First-principles data

Task: estimate the r2SCAN meta-GGA result for Y6N3SeS2 [C2/m].
Answer: plasma frequency 3.91 eV, rms Fermi velocity 5.67 ×10⁵ m/s, resistivity times mean free path 19.2 ×10⁻¹⁶ Ω m², lowest plasma frequency 3.29 eV, highest plasma frequency 4.25 eV and resistivity times mean free path along best axis 16.9 ×10⁻¹⁶ Ω m²